Calculated properties

Ag2ScInO4 in No. 164, vacancy on the Sc sublattice by r²SCAN with HSE06 band edges (remark: further charges may be stable) -> zero-phonon line (ZPL) for electron capture at q = -2 0.85 eV, relaxation energy E_rel (electron capture, initial charge -2) 0.62 eV, average phonon energy for electron capture in charge state -2 51 meV, lower limit on the Huang–Rhys factor for electron capture by a center of charge -2 12.2, classical nonradiative multiphonon (NMP) barrier for electron capture in charge state -2 0.02 eV
SrSnSi3O9 in No. 188, vacancy on the Si sublattice by r²SCAN with HSE06 band edges -> zero-phonon line (ZPL) for electron capture at q = 0 3.06 eV, relaxation energy E_rel (electron capture, initial charge 0) 3.25 eV
lithium carbodiimide in No. 139, O substitutional on N by r²SCAN with HSE06 band edges -> ZPL energy for hole capture by the 0 charge state 2.88 eV, reorganisation energy λ for hole capture by a centre of charge 0 2.35 eV, mean phonon energy of the q → q + 1 hole-capture transition with q = 0 82 meV, HR factor S, lower limit (h⁺ capture, charge state 0) 28.8, crossing-point barrier for nonradiative multiphonon hole capture by the center in charge state 0 0.03 eV
Ba4TiN4 in No. 2, H at an interstitial site by r²SCAN with HSE06 band edges -> zero-phonon line (ZPL) for electron capture at q = 0 0.87 eV, relaxation energy E_rel (electron capture, initial charge 0) 1.19 eV